Compound & Space group & Method & K_0 [GPa] \\
\hline
C10H8BrNO2 & P-1 & r2SCAN+rVV10 & 14 \\